[r2SCAN+U] triclinic V4O5F7 [P1, no. 1]: Nv at 300 K = 1.6e+21 cm^-3, energy separation to the next valence band of the same spin = 0.22 eV, absolute energy difference between the majority- and minority-spin VBMs = 0.11 eV
[r2SCAN+rVV10] monoclinic PuRb3Cl7 [Cm, no. 8]: Nv at 300 K = 3.7e+20 cm^-3, energy separation to the next valence band of the same spin = 0.22 eV, absolute energy difference between the majority- and minority-spin VBMs = 0.05 eV
[r2SCAN+U+rVV10] monoclinic VKRb2Cl6 [C2/m, no. 12]: Nv at 300 K = 5.7e+20 cm^-3, energy separation to the next valence band of the same spin = 0.00 eV, absolute energy difference between the majority- and minority-spin VBMs = 0.92 eV
[r2SCAN+U] monoclinic WScCa2O6 [P21/c, no. 14]: Nv at 300 K = 7.7e+19 cm^-3, energy separation to the next valence band of the same spin = 0.09 eV, absolute energy difference between the majority- and minority-spin VBMs = 2.65 eV
[r2SCAN+U] RbK2GdCr2O8 [C2]: Nv at 300 K = 5.4e+20 cm^-3, energy separation to the next valence band of the same spin = 0.05 eV, absolute energy difference between the majority- and minority-spin VBMs = 2.19 eV
[DFT-r2SCAN] triclinic AuPtF6 [P-1, no. 2]: Nv at 300 K = 5.7e+20 cm^-3, energy separation to the next valence band of the same spin = 0.00 eV, absolute energy difference between the majority- and minority-spin VBMs = 0.15 eV
[r2SCAN+U] monoclinic MnLiNa2F6 [P21/c, no. 14]: Nv at 300 K = 2.6e+20 cm^-3, energy separation to the next valence band of the same spin = 0.00 eV, absolute energy difference between the majority- and minority-spin VBMs = 2.43 eV
[r2SCAN+U] MgNiFe4O8 [C2/m]: Nv at 300 K = 2.4e+19 cm^-3, energy separation to the next valence band of the same spin = 0.38 eV, absolute energy difference between the majority- and minority-spin VBMs = 0.70 eV
[r2SCAN+rVV10] rhombohedral PuRbTe2 [R-3m, no. 166]: Nv at 300 K = 4.8e+18 cm^-3, energy separation to the next valence band of the same spin = 0.69 eV, absolute energy difference between the majority- and minority-spin VBMs = 1.09 eV
[r2SCAN+rVV10] Cs2KGdAt6 [Fm-3m]: Nv at 300 K = 2.6e+20 cm^-3, energy separation to the next valence band of the same spin = 0.00 eV, absolute energy difference between the majority- and minority-spin VBMs = 0.01 eV
[r2SCAN+rVV10] triclinic C20H20Cl4CuN14 [P-1, no. 2]: Nv at 300 K = 5.2e+20 cm^-3, energy separation to the next valence band of the same spin = 0.42 eV, absolute energy difference between the majority- and minority-spin VBMs = 0.40 eV
[DFT-r2SCAN] Rb2AlPu3O12 [R-3m]: Nv at 300 K = 1.2e+21 cm^-3, energy separation to the next valence band of the same spin = 0.00 eV, absolute energy difference between the majority- and minority-spin VBMs = 0.58 eV
[DFT-r2SCAN] GdGa3(BO3)4 [R32]: Nv at 300 K = 5.3e+20 cm^-3, energy separation to the next valence band of the same spin = 0.27 eV, absolute energy difference between the majority- and minority-spin VBMs = 0.00 eV
[DFT-r2SCAN] tetragonal RuBaK2O4 [I-4m2, no. 119]: Nv at 300 K = 6e+20 cm^-3, energy separation to the next valence band of the same spin = 0.00 eV, absolute energy difference between the majority- and minority-spin VBMs = 0.67 eV
[DFT-r2SCAN] triclinic SrPuO8Se2 [P-1, no. 2]: Nv at 300 K = 4e+20 cm^-3, energy separation to the next valence band of the same spin = 0.00 eV, absolute energy difference between the majority- and minority-spin VBMs = 0.05 eV
[r2SCAN+U+rVV10] rhombohedral MoNa2Br6 [R-3, no. 148]: Nv at 300 K = 2.5e+20 cm^-3, energy separation to the next valence band of the same spin = 0.08 eV, absolute energy difference between the majority- and minority-spin VBMs = 0.18 eV
[r2SCAN+U] triclinic V5MgO10 [P1, no. 1]: Nv at 300 K = 1.6e+20 cm^-3, energy separation to the next valence band of the same spin = 0.13 eV, absolute energy difference between the majority- and minority-spin VBMs = 2.22 eV
[r2SCAN+U] orthorhombic lithium hexafluoroferrate: Nv at 300 K = 1.3e+21 cm^-3, energy separation to the next valence band of the same spin = 0.00 eV, absolute energy difference between the majority- and minority-spin VBMs = 0.74 eV
[r2SCAN+rVV10] rhombohedral NpAgCl6 [R-3, no. 148]: Nv at 300 K = 2e+20 cm^-3, energy separation to the next valence band of the same spin = 0.35 eV, absolute energy difference between the majority- and minority-spin VBMs = 0.38 eV
[DFT-r2SCAN] RaOsF6 [R-3m]: Nv at 300 K = 1.6e+21 cm^-3, absolute energy difference between the majority- and minority-spin VBMs = 0.66 eV
[r2SCAN+rVV10] CsCeS2 [P63/mmc]: Nv at 300 K = 2.3e+21 cm^-3, energy separation to the next valence band of the same spin = 0.00 eV, absolute energy difference between the majority- and minority-spin VBMs = 2.11 eV
[r2SCAN+U+rVV10] rhombohedral PdCo2CsCl8 [R-3, no. 148]: Nv at 300 K = 6e+19 cm^-3, energy separation to the next valence band of the same spin = 0.36 eV, absolute energy difference between the majority- and minority-spin VBMs = 0.58 eV
[r2SCAN+U] trigonal UGaNaCl6 [P-31c, no. 163]: Nv at 300 K = 6e+19 cm^-3, energy separation to the next valence band of the same spin = 0.00 eV, absolute energy difference between the majority- and minority-spin VBMs = 0.39 eV
[r2SCAN+U] Ag2Ni3F8 [C2/m]: Nv at 300 K = 6.3e+20 cm^-3, energy separation to the next valence band of the same spin = 0.00 eV, absolute energy difference between the majority- and minority-spin VBMs = 0.07 eV
[r2SCAN+U] rhombohedral NiTi4P6O24 [R-3, no. 148]: Nv at 300 K = 1e+20 cm^-3, energy separation to the next valence band of the same spin = 0.14 eV, absolute energy difference between the majority- and minority-spin VBMs = 0.01 eV
[r2SCAN+U] monoclinic YNMO [C2/m, no. 12]: Nv at 300 K = 2.2e+19 cm^-3, energy separation to the next valence band of the same spin = 0.40 eV, absolute energy difference between the majority- and minority-spin VBMs = 0.69 eV
[DFT-r2SCAN] CaScPuO6 [P-31c]: Nv at 300 K = 1e+20 cm^-3, energy separation to the next valence band of the same spin = 0.13 eV, absolute energy difference between the majority- and minority-spin VBMs = 0.12 eV
[r2SCAN+U] orthorhombic ZnNiTiO9P2 [Pnma, no. 62]: Nv at 300 K = 2.8e+20 cm^-3, energy separation to the next valence band of the same spin = 0.00 eV, absolute energy difference between the majority- and minority-spin VBMs = 0.09 eV
[r2SCAN+rVV10] tetragonal UCs4S4 [I-42m, no. 121]: Nv at 300 K = 1.2e+21 cm^-3, energy separation to the next valence band of the same spin = 0.00 eV, absolute energy difference between the majority- and minority-spin VBMs = 1.06 eV
[DFT-r2SCAN] rhombohedral Y6CmO12 [R-3, no. 148]: Nv at 300 K = 7.9e+20 cm^-3, energy separation to the next valence band of the same spin = 0.00 eV, absolute energy difference between the majority- and minority-spin VBMs = 0.04 eV
[DFT-r2SCAN] GaMo4Se8 [R3m]: Nv at 300 K = 5.4e+20 cm^-3, energy separation to the next valence band of the same spin = 0.00 eV, absolute energy difference between the majority- and minority-spin VBMs = 0.08 eV
[DFT-r2SCAN] monoclinic PuRbCsO3 [C2/c, no. 15]: Nv at 300 K = 1e+21 cm^-3, energy separation to the next valence band of the same spin = 0.00 eV, absolute energy difference between the majority- and minority-spin VBMs = 1.41 eV